DFT results

[r²SCAN+rVV10] Au(111) on ZrN(001) (rock salt structure): reversible work per unit area to separate the interface into two free surfaces = 2.35 J/m2, work of adhesion (lesser of the work of separation and twice the metal surface energy) = 2.35 J/m2, contact angle (CA) = 22.6 degrees, interface spacing = 2.65 Å
[DFT (r2SCAN)] intermetallic Pd4AgZn15 (space group P4/mmm): width of the photon-energy range with hyperbolic dispersion = 0.00 eV, average interband ε₂ between 800 and 2500 nm = 16
[DFT (r2SCAN)] SmO(OH) (space group P2_1/m): ΔE(VB1–VB2) = 0.34 eV
[DFT (r2SCAN)] RhCuZn2 (space group P4/mmm) (remark: metallic, and in good metals electrons carry most of the heat): ratio of bulk modulus to shear modulus = 2.34, compressional wave velocity = 5.23 km/s, vt = 2.73 km/s, Debye sound velocity vD = 3.06 km/s, Debye temperature (ΘD) = 388 K, κ_min = 1.1 W m⁻¹ K⁻¹
[r²SCAN + spin-orbit coupling] SrAl2O4 (space group Ama2), holes: peak relaxation-time-normalized power factor at 300 K = 15 ×10¹⁰ W/(m K² s), peak relaxation-time-normalized power factor at 600 K = 22 ×10¹⁰ W/(m K² s), peak relaxation-time-normalized power factor at 900 K = 24 ×10¹⁰ W/(m K² s)
[r²SCAN+U] TlCoSbF6 (space group P3): 300 K effective density of valence-band states NV = 5.7e+20 cm^-3, valence-band separation Ev1 − Ev2 within the VBM spin channel = 0.21 eV, ΔE to VB top of opposite spin = 0.39 eV
[HSE06 + spin-orbit coupling] barium magnesium iron hydride (BaMg2FeH8) (space group P-3m1), CB electrons: Seebeck coefficient (1e+18 cm⁻³ doping, 300 K) = -562 uV/K, Seebeck coefficient (1e+19 cm⁻³ doping, 300 K) = -365 uV/K, Seebeck coefficient (1e+20 cm⁻³ doping, 300 K) = -178 uV/K, Seebeck coefficient (1e+21 cm⁻³ doping, 300 K) = -52 uV/K
[r²SCAN+U] tantalum vanadium oxide (TaVO4) (space group C2/m), evaluated at temperature T = 600 K: phonon thermal conductivity (κph) = 6.8 W m⁻¹ K⁻¹, lattice thermal conductivity κ_pure of isotopically pure material = 6.8 W m⁻¹ K⁻¹, κ_lat (grain size 100 nm) = 4.8 W m⁻¹ K⁻¹, phonon thermal diffusivity Dph = 2.3 mm²/s, isochoric heat capacity per unit volume = 2.97 MJ/(m³ K), mode-heat-capacity-weighted average anharmonic linewidth as a percentage of frequency = 3.2
[PBEsol+DMFT] palladium tin arsenide (Pd5SnAs2) (space group Immm): maximum dynamically screened moment of a d shell in the paramagnetic state = 0.011 μB, maximum equal-time d-shell moment = 0.748 μB, ratio of the quasiparticle effective mass to the band mass = 1.028
[DFT (r2SCAN)] intermetallic V6PtGa5 (space group Immm) (remark: The state that began with all its spins parallel has lost its moments, and lies 138 meV per spin above this order in r2SCAN, which is far less than parallel spins do in the model. So its spins don't follow the model, and none of these values can be relied on): Néel temperature TN = 1390 K, TMF = 1900 K, Curie–Weiss θ = -1700 K, bandwidth of the spin-wave dispersion = 672 meV, maximum spin-wave velocity = 190 km/s, spin-wave velocity along the slowest direction = 140 km/s
[r²SCAN+rVV10] K2US3 (space group C2/m): B0 = 39 GPa
[DFT (r2SCAN)] Sc4GeP2 (space group Cmcm): N(EF) = 0.41 per eV per atom
[hybrid DFT (HSE06)] NaNiHP2O7 (space group P-1): calculated bandgap energy = 5.92 eV
[DFT (r2SCAN)] intermetallic Sc3RuGa2 (space group P4/mmm): formation energy from the elements = -0.70 eV per atom
[DFT (r2SCAN)] intermetallic Ru3RhGa4 (space group Pmmm): average Ru Bader charge = -0.58 e, average Rh Bader charge = -0.66 e, average Ga Bader charge = 0.60 e
[hybrid DFT (HSE06)] Al2B2N3As (space group P3m1): calculated bandgap energy = 0.00 eV
[HSE06 + spin-orbit coupling] LiGe2N3 (space group Cmc21), electrons: Seebeck coefficient (1e+18 cm⁻³ doping, 900 K) = -490 uV/K, Seebeck coefficient (1e+19 cm⁻³ doping, 900 K) = -294 uV/K, Seebeck coefficient (1e+20 cm⁻³ doping, 900 K) = -123 uV/K
[r²SCAN+U] Mn2O(BO3) (space group P21/c), (10-1) surface, ending in O (out of Mn2O3B) over Mn2O2B (out of Mn2O3B) and O, from the bulk band edges: surface electron affinity = 3.80 eV
[r²SCAN+rVV10] nickel platinum selenide (Ni2PtSe6) (space group C2/m): E_exfol = 26.7 meV/Å², E_exf per atom = 101 meV atom⁻¹, ionisation energy of the monolayer = 5.43 eV
[DFT (r2SCAN)] Sc5SiO5 (space group C2/m): worst-axis ρ0λ = 88.7 ×10⁻¹⁶ Ω m²
[DFT (r2SCAN)] Cu3Ge (space group Pm-3m): mean Cu Bader volume = 11.6 Å^3, mean Ge Bader volume = 14.9 Å^3
[r²SCAN+rVV10] Rb2TeSe2 (space group Cmc21): rms vibrational amplitude of rubidium along a single axis at T = 0 K = 0.055 Å, rms vibrational amplitude of tellurium along a single axis at T = 0 K = 0.044 Å, rms vibrational amplitude of selenium along a single axis at T = 0 K = 0.052 Å
[r²SCAN+rVV10] Sb2S3 (space group C2/m): phonon cut-off frequency ν_max = 352 cm-1, highest Γ-point LO phonon wavenumber = 351 cm-1
[DFT (r2SCAN)] calcium zirconium nitride (CaZrN2) (space group R-3m): ⟨ħω_LO⟩ = 71 meV